First-principles data

| formula | symmetry | theory | result |
|---|---|---|---|
| O3-NaRhO₂ | R-3m | DFT-PBEsol | C33 163.2 GPa; C44 56.27 GPa; Voigt-Reuss-Hill Poisson ratio ν_VRH 0.272; speed of sound (longitudinal, polycrystalline) 6.034 km s⁻¹; polycrystalline transverse sound velocity 3.377 km s⁻¹; Debye characteristic temperature from elastic data 507.7 K |
| ZrHfN2 | P-6m2 | DFT-PBEsol | C33 557.3 GPa; C44 125.3 GPa; orientationally averaged unscreened plasma frequency 5.046 eV; basal-plane Drude plasma energy ħω_p 3.557 eV; c-axis Drude plasma frequency 7.147 eV; bulk resistivity × MFP, directional mean 13.11 10⁻¹⁶ Ω m² |